Computed values

| compound | space group | functional | highest long-lived on-site d-electron moment in the paramagnetic (PM) phase [μB] | instantaneous d-shell moment (maximum over sites) [μB] | QP mass enhancement |
|---|---|---|---|---|---|
| hexagonal Ru₂MoCrN₄ | No. 187 | PBEsol+DMFT | 0.278 | 1.928 | 1.263 |